First-principles data

compound  symmetry  functional  maximum clamped-ion Pockels coefficient [pm/V]
BaAgIrF6  P312  r²SCAN  0.16